Calculated properties

GaTiSbO6 in P42nm
functional: DFT-r2SCAN
lattice vibrational entropy at 50 K: 5.4 J/(mol K)
lattice vibrational entropy at 100 K: 27.0 J/(mol K)
lattice vibrational entropy at 200 K: 87.3 J/(mol K)
lattice vibrational entropy at 298 K: 144.9 J/(mol K)
lattice vibrational entropy at 600 K: 275.4 J/(mol K)
lattice vibrational entropy at 1000 K: 384.3 J/(mol K)

YZr₂Cu in Immm
functional: DFT-r2SCAN
energy above hull (E_hull): 80 meV atom⁻¹
cohesive energy per atom: 4.89 eV per atom
D(EF): 0.88 per eV per atom
bare electronic specific heat coefficient γ: 8.24 mJ/(mol K²)
crystal density: 6.25 g/cm3

TbNbO4 in C2/c
functional: r2SCAN, harmonic
upper edge divided by lower edge of the lowest-frequency gap in the r2SCAN phonon spectrum (set to 1 without a gap): 1.08
ZPVE (r²SCAN): 67.3 meV atom⁻¹
r2SCAN vibrational entropy at 298 K: 118.8 J/(mol K)

MgCu₃Si₂ in Immm
functional: DFT-r2SCAN
energy above hull (E_hull): 97 meV atom⁻¹
cohesive energy per atom: 3.85 eV per atom
D(EF): 0.27 per eV per atom
bare electronic specific heat coefficient γ: 3.90 mJ/(mol K²)
crystal density: 5.39 g/cm3

HfCoAl in P6̄2m
functional: DFT-r2SCAN
energy above hull (E_hull): 11 meV atom⁻¹
cohesive energy per atom: 5.41 eV per atom
D(EF): 0.58 per eV per atom
bare electronic specific heat coefficient γ: 4.08 mJ/(mol K²)
crystal density: 9.55 g/cm3
formation energy with SOC: -0.521 eV per atom

Zr₂VFe₃ in R3̄m
functional: PBEsol+DMFT
electronic specific heat coefficient Cel/T: 51.138 mJ/(mol K²)

CoNiSi₄ in P4/mmm
functional: DFT-r2SCAN
energy above hull (E_hull): 0.0 meV atom⁻¹
cohesive energy per atom: 5.10 eV per atom
D(EF): 0.17 per eV per atom
bare electronic specific heat coefficient γ: 2.40 mJ/(mol K²)
crystal density: 5.03 g/cm3

In₂Ga₃O₆N in R3m
functional: first-order quasi-harmonic phonons in HSE06 (with r2SCAN's k-mesh correction)
average linear thermal expansion coefficient at room temperature (HSE06): 5.4 ppm/°C
HSE06 mean CLTE, 300 K to 1000 K: 6.8 ppm/°C
average Grüneisen parameter at room temperature (HSE06): 1.14
HSE06 thermal pressure coefficient at room temperature: 3.09 MPa/K
KR (300 K, HSE06): 189.0 GPa
specific heat at constant pressure at room temperature calculated with HSE06: 229 J/(mol K)

In5I5Cl in C2/m
functional: r2SCAN+rVV10
energy above hull (E_hull): 106 meV atom⁻¹
cohesive energy per atom: 2.52 eV per atom
D(EF): 0.25 per eV per atom
bare electronic specific heat coefficient γ: 6.6 mJ/(mol K²)
crystal density: 4.88 g/cm3
formation energy with SOC: -0.524 eV per atom

Co₅Fe₂ in C2/m
functional: PBEsol+DMFT
electronic specific heat coefficient Cel/T: 85.61 mJ/(mol K²)

K2Pa2PuTe6 in C2/m
functional: r2SCAN+rVV10
energy above hull (E_hull): 29 meV atom⁻¹
cohesive energy per atom: 4.35 eV per atom
D(EF): 0.53 per eV per atom
bare electronic specific heat coefficient γ: 13.6 mJ/(mol K²)
crystal density: 5.98 g/cm3
formation energy with SOC: -1.210 eV per atom

MgZrAgIn in Pmmm
functional: DFT-r2SCAN
energy above hull (E_hull): 105 meV atom⁻¹
cohesive energy per atom: 3.39 eV per atom
D(EF): 0.55 per eV per atom
bare electronic specific heat coefficient γ: 5.16 mJ/(mol K²)
crystal density: 6.83 g/cm3